DFT results

ScOI [R$\bar{3}$m] was studied in r2SCAN+D4, where its D$_{calc}$ equals 5.06 g/cm^3 and its decomposition energy ΔE$_{d}$ (compound minus competing phases) equals 99 meV/atom.
Within r2SCAN+rVV10, Sr(OH)$_{2}$·2H$_{2}$O [C2] is found to have a D$_{calc}$ of 2.65 g/cm^3 and an E$_{coh}$ per atom of 3.94 eV per atom.
Within r2SCAN meta-GGA, NiAs-type IrSb is found to have a D$_{calc}$ of 13.34 g/cm^3, a decomposition energy ΔE$_{d}$ (compound minus competing phases) of 95 meV/atom, an E$_{coh}$ per atom of 5.07 eV per atom and an electronic density of states at the Fermi level N(E$_{F}$) of 0.45 per eV per atom.
Within r2SCAN meta-GGA, orthorhombic CuS [Cmcm] is found to have a D$_{calc}$ of 4.74 g/cm^3, an E$_{coh}$ per atom of 3.71 eV per atom and an electronic density of states at the Fermi level N(E$_{F}$) of 0.28 per eV per atom. Experimentally, CuS (P63/mmc) has a cohesive energy of 3.473 eV per atom (standard enthalpy of atomisation at 298 K). Experimentally, CuS (covellite, P63/mmc) has a density of 4.7 g/cm³.
Within r2SCAN+rVV10, Ge$_{7}$Te$_{2}$I$_{10}$ [P$\bar{3}$m1] is found to have a D$_{calc}$ of 5.26 g/cm^3, a decomposition energy ΔE$_{d}$ (compound minus competing phases) of 9 meV/atom and an E$_{coh}$ per atom of 2.77 eV per atom.
Within r2SCAN meta-GGA, KNbSe$_{2}$ [P6$_{3}$/mmc] (nonmagnetic calculation) is found to have a D$_{calc}$ of 5.25 g/cm^3 and an E$_{coh}$ per atom of 4.27 eV per atom.
Cs$_{2}$ZrTe$_{3}$ [C2/m] (nonmagnetic calculation) was studied in GGA-PBE, where its D$_{calc}$ equals 3.96 g/cm^3 and its E$_{coh}$ per atom equals 3.51 eV per atom.
CsPd$_{2}$Br$_{6}$Cl$_{3}$ [P$\bar{6}$m2] was studied in r2SCAN+rVV10, where its D$_{calc}$ equals 3.56 g/cm^3 and its E$_{coh}$ per atom equals 2.50 eV per atom.
Within r2SCAN meta-GGA, Sr$_{2}$YVO$_{6}$ [P2$_{1}$/c] is found to have a D$_{calc}$ of 5.18 g/cm^3 and an E$_{coh}$ per atom of 6.13 eV per atom.
Within r2SCAN meta-GGA, Co$_{9}$S$_{8}$ [Fm$\bar{3}$m] is found to have a D$_{calc}$ of 5.70 g/cm^3, a decomposition energy ΔE$_{d}$ (compound minus competing phases) of 51 meV/atom, an E$_{coh}$ per atom of 4.32 eV per atom and an electronic density of states at the Fermi level N(E$_{F}$) of 0.30 per eV per atom. As measured, it has a density of 5.34 g/cm³ (pentlandite, X-ray cell) and a cohesive energy of 4.23 eV per atom.
Within r2SCAN meta-GGA, AgMgF5 [P21/m] is found to have a D$_{calc}$ of 3.77 g/cm^3, a decomposition energy ΔE$_{d}$ (compound minus competing phases) of 34 meV/atom and an E$_{coh}$ per atom of 3.56 eV per atom.
Within r2SCAN+rVV10, CsSnSb [P2$_{1}$2$_{1}$2$_{1}$] is found to have a D$_{calc}$ of 4.61 g/cm^3 and an E$_{coh}$ per atom of 2.75 eV per atom.
Within r2SCAN+rVV10, Na$_{2}$BaSbH [P4/mbm] is found to have a D$_{calc}$ of 3.77 g/cm^3 and an E$_{coh}$ per atom of 2.62 eV per atom.
Within r2SCAN+rVV10, RuP$_{2}$O$_{7}$ [P2$_{1}$] is found to have a D$_{calc}$ of 3.65 g/cm^3 and an E$_{coh}$ per atom of 5.32 eV per atom.
PaRe [Cmcm] was studied in r2SCAN meta-GGA, where its D$_{calc}$ equals 16.43 g/cm^3, its decomposition energy ΔE$_{d}$ (compound minus competing phases) equals 153 meV/atom, its E$_{coh}$ per atom equals 6.96 eV per atom and its electronic density of states at the Fermi level N(E$_{F}$) equals 0.68 per eV per atom.
Sc2ZrAlC2 [P63/mmc] was studied in GGA-PBEsol, where its D$_{calc}$ equals 4.07 g/cm^3 and its electronic density of states at the Fermi level N(E$_{F}$) equals 0.54 per eV per atom.